orthorhombic NiCoGeO$_{4}$ (space group Imma); r²SCAN+U; hole mass (along a) 5.1 m_e; hole mass (along c) 5.9 m_e; hole mass (along b) 15 m_e
MgMnCo2 (space group P4/mmm), -1.5% biaxial strain in the (001) plane; r²SCAN+SOC; density of states within about 0.2 eV of the Fermi level 0.795 states/eV per atom; largest spin moment on one atom 2.589 μB; largest orbital moment on one atom, in size 0.019 μB
tetragonal AgZn$_{2}$AlO$_{4}$ (space group I$\bar{4}$2m); r²SCAN; quadrupole coupling size (O) 2.04 MHz; highest NQR line (O) 0.555 MHz
tetragonal Zr$_{2}$RuIn (space group P4/mmm), cell parameters taken from Zr$_{2}$FeIn; PBEsol+DMFT; largest lasting moment of a d shell in the paramagnet 0.061 μB; largest instantaneous moment of a d shell 1.487 μB; mass enhancement of the quasiparticles 1.031
orthorhombic VW$_{3}$Mo$_{8}$ (space group Immm); r²SCAN; reflectance (450 nm) 58 %; reflectance (550 nm) 56 %; reflectance (633 nm) 59 %; reflectance (650 nm) 60 %
trigonal Cu$_{2}$Al$_{3}$ (space group P$\bar{3}$m1); r²SCAN; density 4.77 g/cm³; energy above competing phases 29 meV/atom; cohesive energy 3.91 eV/atom; states at Fermi level 0.19 per eV per atom
orthorhombic C$_{5}$H$_{3}$I$_{2}$N (space group Fmm2); r²SCAN+D3(BJ); shear modulus (Hill average) 4.44 GPa; Young's modulus (Hill average) 11.65 GPa; Poisson's ratio (Hill average) 0.312
monoclinic Sr$_{6}$Te$_{3}$SeS$_{2}$ (space group C2/m); r²SCAN+rVV10; field gradient Vzz (Se) -3.17 ×10²¹ V/m²; field gradient's asymmetry (Se) 0.02; field gradient Vzz (S) -1.13 ×10²¹ V/m²; field gradient's asymmetry (S) 0.02; quadrupole coupling size (S) 1.90 MHz; highest NQR line (S) 0.948 MHz
triclinic YTiBr$_{2}$Cl$_{4}$ (space group P1); rVV10; net moment 0.12 μB per atom
monoclinic AgIn$_{2}$Ga$_{3}$S$_{4}$Se$_{4}$ (space group P2); PBEsol+D3 (remark: doubtful: it includes the strain energy of another functional's geometry); energy of formation -0.55 eV per atom
rhombohedral TiP$_{2}$S$_{6}$ (space group R3); rVV10; elastic constant C33 33.39 GPa; elastic constant C44 7.07 GPa; Poisson's ratio (Hill average) 0.238
rhombohedral CaZrN$_{2}$ (space group R$\bar{3}$m), pressurized to 12 GPa; GGA-PBEsol (remark: without LO-TO splitting); top optical phonon 643 cm⁻¹
SrCaNBr (space group P-3m1); LDA; lowest optical phonon at the zone centre (negative if imaginary) 56.58 cm⁻¹
CuMnO3F (space group C2/m); r²SCAN, with a whole hole (remark: may be 1 to 2 eV off in a magnet with no gap); first peak of the O K edge with a whole hole 529.97 eV; first inflection of the O K edge with a whole hole 528.3 eV; tallest peak of the O K edge with a whole hole 530.0 eV
PdGe on CdTe(001); r²SCAN with HSE06 band edges (remark: this method failed a lab check: a barrier's change between two contacts on one III–V crystal; this method failed a lab check: a barrier's change between two nitrides or other such compounds on Si or Ge); electron barrier 0.41 eV; hole barrier 0.83 eV
monoclinic ordered ZnGeAs$_{0.5}$P$_{1.5}$ (space group C2), Fe$_{\mathrm{Zn}}$ defect; r²SCAN with HSE06 band edges; zero phonon line (hole capture at charge -1) 0.94 eV; relaxation energy (hole capture at charge -1) 0.14 eV; mean phonon energy (hole capture at charge -1) 32 meV; lower bound on the Huang Rhys factor (hole capture at charge -1) 4.4; classical barrier to nonradiative capture (hole capture at charge -1) 1.17 eV; emission peak if radiative (hole capture at charge -1) 0.80 eV
perovskite-type ErRh₃B, neutral V_Rh defect, Rh-rich conditions; r²SCAN; unrelaxed formation energy 1.94 eV
monoclinic ZrGe$_{2}$O$_{6}$ (space group C2/c), Va$_{\mathrm{O}}$ defect, at (0.13, 0.49, 0.95), Wyckoff 8f; r²SCAN with HSE06 band edges; zero phonon line (hole capture at charge -1) 4.92 eV; relaxation energy (hole capture at charge -1) 1.33 eV; mean phonon energy (hole capture at charge -1) 61 meV; classical barrier to nonradiative capture (hole capture at charge -1) 2.44 eV; emission peak if radiative (hole capture at charge -1) 3.60 eV; emission width at 300 K (hole capture at charge -1) 0.74 eV
tetragonal MgGeP$_{2}$ (space group P$\bar{4}$m2), free carriers (electrons); r²SCAN with spin–orbit coupling (remark: The undoped crystal's own electrons and holes change the coefficient by 10 μV/K or more up to 10¹⁸ per cm³ at 600 K and up to 10¹⁹ at 900 K, and the second set's often at heavier doping and lower temperature too. Those values hang on the gap, and on giving electrons and holes the same relaxation time. r2SCAN usually makes a gap too narrow. HSE06 gives these bands a gap of 1.01 eV); Seebeck coefficient at 600 K (doping 1e+18 per cm³) -411 μV/K; Seebeck coefficient at 600 K (doping 1e+19 per cm³) -284 μV/K; Seebeck coefficient at 600 K (doping 1e+20 per cm³) -120 μV/K
orthorhombic HfRuRhZn (space group Pmmm); r²SCAN; quadrupole coupling size (Ru) 82.2 MHz; highest NQR line (Ru) 24.6 MHz; field gradient Vzz (Rh) -8.10 ×10²¹ V/m²; field gradient's asymmetry (Rh) 0.16; field gradient Vzz (Zn) 1.10 ×10²¹ V/m²; field gradient's asymmetry (Zn) 0.89
tetragonal HfAu$_{4}$ (space group I4/m); BEEF-vdW; volume 18.6 Å³ per atom
orthorhombic HfRhAs (space group Pnma), (001) surface, 11.3-Å-thick slab; GGA-PBEsol; work function 4.02 eV
trigonal Ba$_{2}$NiZn$_{3}$Si$_{2}$ (space group P3m1); r²SCAN; density of states within about 0.2 eV of the Fermi level 0.404 states/eV per atom; shear modulus (Hill average) 24.05 GPa; Young's modulus (Hill average) 62.95 GPa; elastic constant C11 110.4 GPa; elastic constant C12 52.08 GPa; elastic constant C13 28.78 GPa
Ti2AlN (space group P63/mmc); r²SCAN; density 4.35 g/cm³; energy above competing phases -41 meV/atom; cohesive energy 5.72 eV/atom; states at Fermi level 0.46 per eV per atom [experimental value: density 4.25 g/cm³ (211 MAX phase)]
monoclinic LaAs$_{2}$P$_{3}$ (space group P2$_{1}$/m), Va$_{\mathrm{As}}$ defect, growth conditions most conducive to defect formation; r²SCAN with HSE06 band edges; formation energy with Fermi level at valence band top (charge 0) 0.99 eV; formation energy with Fermi level at valence band top (charge -1) 1.01 eV
η-Mn$_{3}$N$_{2}$; LDA; net moment 0.00 μB per atom
monoclinic CsBiSiS$_{4}$ (space group P2$_{1}$/c); r²SCAN+rVV10; rms displacement along one axis at 0 K (Cs) 0.052 Å; rms displacement along one axis at 0 K (Bi) 0.038 Å; rms displacement along one axis at 0 K (Si) 0.050 Å; rms displacement along one axis at 0 K (S) 0.057 Å
In$_{2}$O$_{3}$(100)/KF(100) heterointerface; r²SCAN+rVV10 with HSE06 band edges; valence offset (film less substrate) 0.87 eV; conduction offset (film less substrate) -4.92 eV
monoclinic AgCd$_{2}$PaO$_{6}$ (space group C2/m); r²SCAN; energy above hull 81 meV/atom; cohesive energy 4.68 eV/atom; density 7.44 g/cm³; formation energy with spin-orbit coupling -1.844 eV/atom
monoclinic ZnVP$_{2}$O$_{7}$ (space group P2$_{1}$/c); r²SCAN+U; gap slope with pressure -4.4 meV/GPa; calculated gap slope with log volume 0.56 eV; calculated least direct gap slope with log volume 0.56 eV; log moment slope with log volume 0.06; hydrostatic bulk modulus 129 GPa
triclinic Ag$_{16}$Zn$_{8}$HfSi$_{7}$O$_{32}$ (space group P1); r²SCANh; net moment 0.00 μB per atom
triclinic ZrMn$_{11}$B (space group P1); r²SCAN; states at the Fermi level 0.42 per eV per atom